Calculated properties

| Compound | Theory | Shortest distance across [Å] | Interface dipole [eV] |
|---|---|---|---|
| Pa-3 PdSb2(110) on Fm-3m MgS(100) | r²SCAN+rVV10 | 2.69 | 0.52 |
| cubic NiAl(110)/cubic GaSb(110) junction | r²SCAN+rVV10 | 2.38 | 0.60 |